| Formula | Theory | Result |
|---|---|---|
| La2SiO5(100) (P21/c)/HfS3(001) (P21/m) heterostructure | r²SCAN+rVV10 with HSE06 band edges | band offset VBM(La2SiO5) − VBM(HfS3) 0.56 eV; band offset CBM(La2SiO5) − CBM(HfS3) 4.86 eV |
| InSe(0001) (P-6m2)/Cs2P3(111) (Fmmm) heterostructure | r²SCAN+rVV10 with HSE06 band edges | band offset VBM(InSe) − VBM(Cs2P3) -1.10 eV; band offset CBM(InSe) − CBM(Cs2P3) -1.39 eV |
| F-43m InP(110) on F-43m CdSe(110) | r²SCAN+rVV10 | band offset VBM(InP) − VBM(CdSe) 0.33 eV |
| Fm-3m SrTe(100) on P21/c ZrO2(11-1) | r²SCAN+rVV10 with HSE06 band edges | band offset VBM(SrTe) − VBM(ZrO2) 2.96 eV; band offset CBM(SrTe) − CBM(ZrO2) -0.0457 eV |